DFT results

| formula | symmetry | functional | Neel temperature [K] | mean field temperature [K] | Curie Weiss temperature [K] | magnon bandwidth [meV] | fastest magnon speed [km/s] | slowest magnon speed [km/s] | experimental value |
|---|---|---|---|---|---|---|---|---|---|
| scacchite (MnCl2) | R-3m | r2SCAN+U+rVV10 | 7.6 | 13 | 9.3 | 2.3 | 0.19 | 0.10 | Néel temperature = 1.96 K (CdCl2 type, zero field, upper of two transitions), Curie-Weiss temperature = 3.1 K (fit to data above 0 C, magnetic susceptibility) |
| PdSeF6 | R-3, #148 | r²SCAN | 75 | 102 | -145 | 32 | 21 | 15 | - |